{"compound": "monoclinic Ti2PtPd", "space_group": "Pm", "method": "DFT (PBEsol)", "average Pt-site bond length (12 nearest neighbors) [angstrom]": 2.773}